crystal  theory  remark  result
amorphous Ge50Te35Se15  r2SCAN with HSE06's shift  a learned potential made the glass; this method failed a lab check: Tauc gap, between like materials  calculated optical band gap (Tauc) 0.517 eV
non-crystalline Si₀.₇₃La₀.₂₇O₀.₃₇N  r2SCAN with HSE06's shift  a learned potential made the glass  calculated optical band gap (Tauc) 4.139 eV; index of refraction (n) for 633 nm light 2.089